Calculated properties

r2SCAN gives Ge5 La8 S1 [I4̄] (remark: the crystal is unstable) an exothermicity of the reaction with Mg(s) of 1.01 eV per Mg atom.